DFT results

Crystal	Space group	Functional	Result
ML PtS₂ on a Cu (100) electrode	-	r²SCAN+rVV10	unrelaxed work of adhesion 1.344 J/m^2; interfacial separation d_int 2.074 angstrom; WF of the contact 4.651 eV
intermetallic Sc₄Co₂Sn₅	P2/m	r2SCAN	d ln μ/d ln V of the magnetic moment μ 2.41; bulk modulus under hydrostatic loading 76.8 GPa